Simulation summary

According to r2SCAN, AlRuCrZr [F-43m, no. 216] has an onset of opposite-spin states below the top of the valence band of 0.59 eV and an energy of the other spin channel's band edge above the conduction band minimum of 0.38 eV.